Calculated properties

1. trigonal Sn3SiO8 (#143): r2SCAN conventional cell volume (12 atoms) 259.0 Å³, volume per atom 21.58 Å³
2. monoclinic barium yttrium oxide Ba2Y2O5 (#12): MACE-MPA-0 (machine-learned potential) conventional cell volume 323.2 Å³, number of atoms in the cell 18, volume per atom 17.96 Å³
3. InNbO4 (Cmcm): r2SCAN conventional cell volume (24 atoms) 355.5 Å³
4. Pt2NiSi2 (P3m1): r2SCAN conventional cell volume 155.2 Å³, number of atoms in the cell 10, volume per atom 15.52 Å³
5. CrPaO5 (P21/c): r2SCAN conventional cell volume (Z = 4) 377.7 Å³
6. rhombohedral Co-Ni-Cu compound Co3NiCu (#160): EAM (force field) conventional cell volume (hexagonal axes) 168.3 Å³, number of formula units Z 3
7. tetragonal Cd2ZnSeTe2 (#119): LAK conventional cell volume (Z = 2) 391.8 Å³
8. LiIn2PSe2 (I-4m2): r²SCAN+rVV10 conventional cell volume (Z = 2) 307.7 Å³
9. β-HgS (F-43m): PW91 conventional cell volume 216.6 Å³, number of atoms in the cell 8
10. monoclinic SnSi5C2Ge4 (#8): GFN1-xTB (tight binding) conventional cell volume (24 atoms) 455.0 Å³
11. tetragonal copper gallium aluminum telluride Cu2GaAlTe4 (#82): PET-OMat-S+D3(BJ) (machine-learned potential) conventional cell volume 429.8 Å³, number of atoms in the cell 16, volume per atom 26.86 Å³
12. TaPt6Sn (P4/mmm): HSE06 conventional cell volume 127.2 Å³, number of atoms in the cell 8, volume per atom 15.90 Å³
13. rhombohedral lanthanum scandium oxide LaScO3 (#167): r2SCAN conventional cell volume (hexagonal axes) 400.2 Å³, number of atoms in the cell 30
14. GaAl3Sb4 (Pmm2): PET-MAD-S 1.6 (machine-learned potential) conventional cell volume 235.2 Å³, number of formula units Z 1
15. orthorhombic Ca-Pd-Cu compound CaPdCu (#62): r2SCAN conventional cell volume (Z = 4) 227.9 Å³
16. BaSrTe2 (P4/mmm): r²SCAN+rVV10 conventional cell volume 161.1 Å³, number of formula units Z 1
17. orthorhombic In3AlN3As (#25): r2SCAN conventional cell volume (8 atoms) 135.3 Å³, volume per atom 16.91 Å³
18. trigonal barium lanthanum selenide BaLa2Se3 (#164): HSE06 conventional cell volume (6 atoms) 182.5 Å³
19. trigonal MgGeN2 (#156): r2SCAN conventional cell volume (4 atoms) 47.70 Å³, volume per atom 11.92 Å³
20. WRuSi (P-62m): PET-OMat-S (machine-learned potential) conventional cell volume (Z = 3) 127.4 Å³
21. orthorhombic HfNb2CN2 (#44): PBEsol conventional cell volume (12 atoms) 132.1 Å³
22. tetragonal BaAu2BP (#107): vdW-DF (remark: doubtful: it relaxed to a cell whose proportions differ from the given one's by over 8%) conventional cell volume 238.8 Å³, number of atoms in the cell 10
23. orthorhombic titanium tin sulfide TiSnS4 (#74): LDA conventional cell volume 498.5 Å³, number of atoms in the cell 24, volume per atom 20.77 Å³
24. HfAu2In (Fm-3m): LDA conventional cell volume (Z = 4) 292.3 Å³
25. monoclinic cerium europium tantalum oxide CeEu2TaO6 (#14): r²SCAN+U conventional cell volume (20 atoms) 293.0 Å³
26. ZrSn2S6 (P-31m): r²SCAN+rVV10 conventional cell volume 210.5 Å³, number of formula units Z 1, volume per atom 23.39 Å³
27. RbNaLaBr5 (C2/c): r²SCAN+rVV10 conventional cell volume (Z = 4) 1226 Å³
28. orthorhombic hafnium zirconium titanium nitride HfZr2TiN4 (#65): HISS conventional cell volume 178.5 Å³, number of formula units Z 2
29. rhombohedral Ti-V-Pt compound Ti3V3Pt2 (#155): HSE03 conventional cell volume (hexagonal axes, 24 atoms) 349.4 Å³, volume per atom 14.56 Å³
30. Y2ScInN4 (Pmmm): PET-OMat-S (machine-learned potential) conventional cell volume 108.9 Å³, number of formula units Z 1
31. cubic Ag-Tl compound Ag7Tl (#225): r²SCAN+rVV10 conventional cell volume (Z = 4) 569.3 Å³
32. tetragonal silver manganese iodide Ag2MnI4 (#111): r²SCAN+U+rVV10 conventional cell volume 250.4 Å³, number of formula units Z 1